Simulation summary

[HISS] KGaGeS4 (I-4): calculated VBM–CBM gap = 4.65 eV
[r²SCAN] magnesium tungstate (P2/c): electron Fröhlich coupling constant = 3.14, polaron binding energy E_pol (electron) = 274 meV, polaronic electron mass = 4.3 m_e, hole–LO-phonon Fröhlich coupling αh = 3.33, binding energy E_pol of a hole polaron = 291 meV, hole-polaron mass m_pol = 5.1 m_e
[r²SCAN] Y3Cu2Ga (P-3m1): ρλ product along the least favorable axis = 30.1 ×10⁻¹⁶ Ω m²
[strained cells' levels (r2SCAN, without spin-orbit coupling)] zircon-type lanthanum vanadate: deformation potential constant E1 for electrons = 0.9 eV